Simulation summary

[PBEsol+SOC] Ga2U (P6/mmm, no. 191) (remark: doubtful: the cell's symmetry or starting geometry may have kept it from a lower structure; other calculations of this phase find no net moment): net magnetic moment = 1.81 μB per formula unit
[r2SCANh] K2ZnAlAs2Cl (I-4m2): net moment = 0.00 μB/formula unit
[r2SCAN+U] CrLiO4Si (P4122, no. 91): magnetic moment = 0.00 μB per formula unit
[r²SCAN] AlBO8V2 (I-4, no. 82): total spin moment = 0.00 μB per formula unit
[LDA] yttrium disilicide (P6/mmm, no. 191): magnetic moment = 0.00 μB per formula unit
[r²SCAN] Pd2Sb2SrTi (I-42d, no. 122): total spin moment = 0.00 μB/formula unit
[LDA (VWN)] S4VW (P-6m2, no. 187): net magnetic moment = 0.00 μB per formula unit
[r²SCAN] 2H-NbSe2 (P63/mmc) (remark: the magnetic order is undecided): net magnetic moment = 0.91 μB/formula unit
[MS-B86bl] Co3Ru5 (Im-3m, no. 229) (remark: doubtful; another spin order may be lower): magnetic moment = 10.80 μB/formula unit
[r2SCAN+rVV10] GeTe3W (Pnma, no. 62): total spin moment = 0.00 μB per formula unit
[PBEsol] L12 CrPt3: total spin moment = 2.6 μB per formula unit
[HSE12] BrEu2P (R-3m, no. 166): net moment m per formula unit = 14.00 μ_B
[r²SCAN] CrIrNi6 (I4/mmm, no. 139): net moment m per formula unit = 1.18 μ_B
[PBE] LaZn2 (Fd-3m, no. 227): net moment = 0.00 μB/formula unit
[r²SCAN] FLi3Mn2P2 (Imm2, no. 44): net magnetic moment = 0.00 μB per formula unit
[r²SCAN] CoGdIrSi2 (I-4m2, no. 119): total spin moment = 0.00 μB per formula unit
[HSE03] WVSe2Te2 (P3m1) (remark: another spin order may be lower): magnetic moment per formula unit = 1.00 μB
[r²SCAN] AuCs4Sn3 (I-4, no. 82): magnetic moment = 0.00 μB per formula unit
[r²SCAN] CrFe3Ir12 (P4/mmm, no. 123): total magnetic moment = 2.46 μB per formula unit
[r2SCAN+rVV10] Cl6Cs2InY (Fm-3m, no. 225): total spin moment = 0.00 μB/formula unit
[r²SCAN] CoGaLa (P21/c, no. 14): net magnetic moment = 0.00 μB per formula unit
[r²SCAN] BaBr2·H2O (P21/m, no. 11): magnetic moment per formula unit = 0.00 μB
[r²SCAN] C2Nb2V (C2/m, no. 12): total magnetic moment = 0.00 μB per formula unit
[r²SCAN] FeAg2Cu3Sn6 (P3m1) (remark: another spin order may be lower): total spin moment = 2.52 μB/formula unit